Computed values

CaCuZnMnSe₄ [I4̄] / r2SCAN / cell volume 369.4 Å³ / number of formula units Z 2
Li2Se2 [P-1] / r2SCAN+rVV10 / cell volume (4 atoms) 82.88 Å³ / volume per atom 20.72 Å³
SnI₃Cl₃ [P1̄] / r2SCAN+rVV10 / cell volume (Z = 2) 516.6 Å³
intermetallic Ta₄Ru₃Al [P4/mmm] / PBEsol / cell volume (8 atoms) 126.8 Å³
Co₅GaBC [Imm2] / PBEsol / cell volume 150.8 Å³ / number of formula units Z 2
silver indium selenide AgIn₅Se₈ [P4̄2m] / WC / cell volume (Z = 1) 389.1 Å³
lithium copper tantalum oxide LiCuTa₂O₆ [R3] / PBE / cell volume (hexagonal axes, 30 atoms) 332.9 Å³ / volume per atom 11.10 Å³
strontium cadmium oxide Sr₃CdO₄ [Pm3̄m] / TM / cell volume (8 atoms) 129.9 Å³
SnCO₄ [P2] / SevenNet-0 (machine-learned potential) / cell volume 202.9 Å³ / number of formula units Z 3 / volume per atom 11.27 Å³
calcium yttrium silver sulfide CaYAgS₃ [P3̄m1] / r2SCAN / cell volume 283.3 Å³ / number of formula units Z 2
potassium cadmium oxide K₂CdO₂ [I4/mmm] / r2SCAN+rVV10 / cell volume 206.6 Å³ / number of formula units Z 2 / volume per atom 20.66 Å³
Sc5Rh2 [Ibam] / r2SCAN / cell volume (28 atoms) 563.9 Å³
In₈AsP₃Sb₄ [P3m1] / PET-OMAD-S (machine-learned potential) / cell volume (16 atoms) 482.5 Å³
VSSe [P3m1] / PBE+D3(BJ) / cell volume 157.0 Å³ / number of atoms in the cell 9
intermetallic GdPdAl₃ [Cmmm] / PBE+U / cell volume 407.4 Å³ / number of formula units Z 4
L10 PdAu [P4/mmm] / PET-MAD-S 1.6 (machine-learned potential) / cell volume (2 atoms) 32.64 Å³
intermetallic Mo₂Co₃Al [Cmmm] / EAM (force field) (remark: doubtful: it relaxed to a cell whose proportions differ from the given one's by over 8%) / cell volume (Z = 2) 163.9 Å³
B2 HfRu [Pm3̄m] / PBEsol / cell volume 33.03 Å³ / number of formula units Z 1 / volume per atom 16.52 Å³
Sc7Pd39BeAlSn8 [Imm2] / r2SCAN / cell volume (112 atoms) 1900 Å³
ScFe₂CP [Cmcm] / PET-OMat-S (machine-learned potential) / cell volume 234.6 Å³ / number of atoms in the cell 20 / volume per atom 11.73 Å³
hafnium zirconium molybdenum nitride HfZr₃Mo₂N₆ [P3̄m1] / PET-MAD-S 1.6 (machine-learned potential) / cell volume 139.6 Å³ / number of formula units Z 1
lead tin sulfide PbSnS₂ [R3m] / LDA / cell volume (hexagonal axes, Z = 3) 294.2 Å³
lanthanum scandium arsenide LaScAs [P4/nmm] / WC / cell volume (Z = 2) 145.7 Å³
intermetallic RbSrBi [R3̄m] / r2SCAN / cell volume (hexagonal axes, 18 atoms) 870.8 Å³ / volume per atom 48.38 Å³
intermetallic VAu₆Ni [P4/mmm] / PET-OMat-S (machine-learned potential) / cell volume (8 atoms) 134.0 Å³ / volume per atom 16.75 Å³
LiLaGeP₂ [Pmmm] / PET-OMat-S (machine-learned potential) / cell volume 97.13 Å³ / number of formula units Z 1
yttrium titanium nitride YTi₃N₄ [P6₃/mmc] / HSE12s / cell volume (Z = 2) 164.0 Å³
intermetallic Mg₂AgCd [Fm3̄m] / r2SCAN / cell volume (Z = 4) 307.2 Å³ / volume per atom 19.20 Å³
intermetallic FeNi₅ [P6₃22] / r2SCAN / cell volume (Z = 2) 128.8 Å³
strontium protactinium oxide SrPa₂O₆ [P3̄1m] / r2SCAN / cell volume 153.2 Å³ / number of atoms in the cell 9
intermetallic Nb₅Rh₃ [P6₃/mcm] / r2SCAN / cell volume (16 atoms) 270.9 Å³
ScNb4C4N [I4/mmm] / PBEsol / cell volume (Z = 2) 220.2 Å³